First-principles data

ThIrP (P-6m2, no. 187) | GGA-PBEsol | unit cell volume (Z = 1) 58.11 Å³
Bi2Sb2S3Te3 (Cm, no. 8) | PBE+D3(BJ) | unit cell volume 572.9 Å³ | number of atoms in the cell 20 | volume per atom 28.65 Å³
Ca3Cu4Si4 (Immm, no. 71) | r²SCAN | unit cell volume 378.6 Å³ | number of formula units Z 2
Ac2SbTe (P4/mmm, no. 123) | r²SCAN | unit cell volume 153.8 Å³ | number of atoms in the cell 4
Li2WTcO6 (R3, no. 146) | r2SCAN+U | unit cell volume (hexagonal axes) 303.0 Å³ | number of formula units Z 3 | volume per atom 10.10 Å³
Cd4SeO3 (P-43m, no. 215) | vdW-DF-cx | unit cell volume 148.7 Å³ | number of formula units Z 1
HfS2 (C2/m) | r2SCAN+D3(BJ) | unit cell volume (Z = 6) 397.2 Å³
elemental ruthenium (Ru) (R-3m, no. 166) | r²SCAN | unit cell volume (hexagonal axes) 121.7 Å³ | number of atoms in the cell 9
LiVSiO5 (C2) | r2SCAN+U | unit cell volume 377.6 Å³ | number of formula units Z 4 | volume per atom 11.80 Å³
sodium tetrafluoridobromate(III) (NaBrF4) (I4/mcm, no. 140) | r2SCAN+rVV10 | unit cell volume 330.7 Å³ | number of atoms in the cell 24
KAuH3 (I4/mmm) | r²SCAN | unit cell volume 289.0 Å³ | number of atoms in the cell 20
Ta3Mo2Rh (P4/mmm, no. 123) | r²SCAN | unit cell volume 98.90 Å³ | number of atoms in the cell 6 | volume per atom 16.48 Å³
Li2Zn2InGa5As8 (Pmm2) | GGA-PBEsol | unit cell volume 383.9 Å³ | number of formula units Z 1
BaSr4Al9 (R-3m, no. 166) | PET-MAD-S 1.6 (machine-learned potential) | unit cell volume (hexagonal axes, Z = 3) 1079 Å³
Ti3Fe2In (P4/mmm, no. 123) | SevenNet-0 (machine-learned potential) | unit cell volume 92.01 Å³ | number of formula units Z 1
InB3N4 (P-4m2) | r²SCAN | unit cell volume 62.17 Å³ | number of atoms in the cell 8